When Ta14NbMo (Cmmm) is calculated with r²SCAN, the Re εr at 633 nm wavelength is -3.0 and the absorptive part ε2 of the complex permittivity for 633 nm light is 9.3. We ran r²SCAN on RuRh₄Pt₅ (P4/mmm, no. 123) and found that its Re εr at 633 nm wavelength is -28 and its absorptive part ε2 of the complex permittivity for 633 nm light is 27. When Pd3Sb (I4/mmm) is calculated with r²SCAN, the Re εr at 633 nm wavelength is -10 and the absorptive part ε2 of the complex permittivity for 633 nm light is 26. We ran r²SCAN on YAg4Al8 (I4/mmm) and found that its Re εr at 633 nm wavelength is -4.2 and its absorptive part ε2 of the complex permittivity for 633 nm light is 35. When La₂Ga (Pnma, no. 62) is calculated with r²SCAN, the Re εr at 633 nm wavelength is -3.8 and the absorptive part ε2 of the complex permittivity for 633 nm light is 27. When Ca2NiRhGe2 (P-4m2) is calculated with r²SCAN, the Re εr at 633 nm wavelength is 0.71 and the absorptive part ε2 of the complex permittivity for 633 nm light is 14. When Sr2Ag2Au (C2/m) is calculated with r²SCAN, the Re εr at 633 nm wavelength is -5.0 and the absorptive part ε2 of the complex permittivity for 633 nm light is 11. When MnAl₂AsO₈ (Cmmm, no. 65) is calculated with r²SCAN+U, the Re εr at 633 nm wavelength is 4.3 and the absorptive part ε2 of the complex permittivity for 633 nm light is 0.59. We ran r²SCAN on Ca2Ru2Ga3 (C2/m) and found that its Re εr at 633 nm wavelength is -4.0 and its absorptive part ε2 of the complex permittivity for 633 nm light is 16. We ran r²SCAN+rVV10 on BaCa₃Ni (Pmn2₁, no. 31) and found that its Re εr at 633 nm wavelength is -7.5 and its absorptive part ε2 of the complex permittivity for 633 nm light is 10. When Y₈P₃Te₄Se (R3̄m, no. 166) is calculated with r²SCAN+rVV10, the Re εr at 633 nm wavelength is 3.2 and the absorptive part ε2 of the complex permittivity for 633 nm light is 6.0. We ran r²SCAN on LaCu₂Zn₉ (I4₁/amd, no. 141) and found that its Re εr at 633 nm wavelength is -8.7 and its absorptive part ε2 of the complex permittivity for 633 nm light is 32. We ran r²SCAN on BaCaNi4Si2 (P-6m2) and found that its Re εr at 633 nm wavelength is -2.7 and its absorptive part ε2 of the complex permittivity for 633 nm light is 11. We ran r²SCAN on AgZn₃Al₄ (C2/m, no. 12) and found that its Re εr at 633 nm wavelength is -41 and its absorptive part ε2 of the complex permittivity for 633 nm light is 30. When W2RhIr (Pmm2) is calculated with r²SCAN, the Re εr at 633 nm wavelength is 6.1 and the absorptive part ε2 of the complex permittivity for 633 nm light is 20. We ran r²SCAN on PbTh₂N₂ (I4/mmm, no. 139) and found that its Re εr at 633 nm wavelength is 6.2 and its absorptive part ε2 of the complex permittivity for 633 nm light is 1.2. When Ca₂Cu₃Si (Cm, no. 8) is calculated with r²SCAN, the Re εr at 633 nm wavelength is -2.5 and the absorptive part ε2 of the complex permittivity for 633 nm light is 19. When ZrTi₂PtN (P4/mmm, no. 123) is calculated with r²SCAN, the Re εr at 633 nm wavelength is 0.39 and the absorptive part ε2 of the complex permittivity for 633 nm light is 17. When ScPd₅Ga (P4/mmm, no. 123) is calculated with r²SCAN, the Re εr at 633 nm wavelength is 13 and the absorptive part ε2 of the complex permittivity for 633 nm light is 27. We ran r²SCAN on Sc3Co2Al (P4/mmm) and found that its Re εr at 633 nm wavelength is 7.8 and its absorptive part ε2 of the complex permittivity for 633 nm light is 16. We ran r²SCAN on CaPdAs (I4₁md, no. 109) and found that its Re εr at 633 nm wavelength is -0.04 and its absorptive part ε2 of the complex permittivity for 633 nm light is 13. We ran r²SCAN on In₃Ga₁₁ (Immm, no. 71) and found that its Re εr at 633 nm wavelength is -50 and its absorptive part ε2 of the complex permittivity for 633 nm light is 28. When ScCu₂ (I4/mmm, no. 139) is calculated with r²SCAN, the Re εr at 633 nm wavelength is 5.4 and the absorptive part ε2 of the complex permittivity for 633 nm light is 15. When Ti₄FeCo₃ (P4/mmm, no. 123) is calculated with r²SCAN, the Re εr at 633 nm wavelength is 14 and the absorptive part ε2 of the complex permittivity for 633 nm light is 21. We ran r²SCAN on PdPt₃Si₂ (Pmc2₁, no. 26) and found that its Re εr at 633 nm wavelength is 1.3 and its absorptive part ε2 of the complex permittivity for 633 nm light is 26. When K₂Cu₂Te₅ (Cmcm, no. 63) is calculated with r²SCAN+rVV10, the Re εr at 633 nm wavelength is 8.9 and the absorptive part ε2 of the complex permittivity for 633 nm light is 8.7. We ran r²SCAN on Pd₈Cu₂Au₃ (P2/m, no. 10) and found that its Re εr at 633 nm wavelength is -8.6 and its absorptive part ε2 of the complex permittivity for 633 nm light is 19. We ran r²SCAN on Y₂Ir₅B₂ (R3̄m, no. 166) and found that its Re εr at 633 nm wavelength is 3.5 and its absorptive part ε2 of the complex permittivity for 633 nm light is 27. When La₂Pt₂Zn₃ (C2/m, no. 12) is calculated with r²SCAN, the Re εr at 633 nm wavelength is -2.6 and the absorptive part ε2 of the complex permittivity for 633 nm light is 19. When ZrCrCo4 (F-43m) is calculated with r²SCAN, the Re εr at 633 nm wavelength is 0.00 and the absorptive part ε2 of the complex permittivity for 633 nm light is 28. When TaNb₂Ru₅ (Pbam, no. 55) is calculated with r²SCAN, the Re εr at 633 nm wavelength is 20 and the absorptive part ε2 of the complex permittivity for 633 nm light is 33. When Ti₆TaNb₂ (Ibam, no. 72) is calculated with r²SCAN, the Re εr at 633 nm wavelength is 0.70 and the absorptive part ε2 of the complex permittivity for 633 nm light is 33.